Computed values

VAu3 (Pm-3m, #221), on the lattice of VRh3
functional: DFT-HSE06
elastic constant C44: 181.0 GPa
largest spin moment on one atom: 2.816 μB
Poisson's ratio (Hill average): 0.384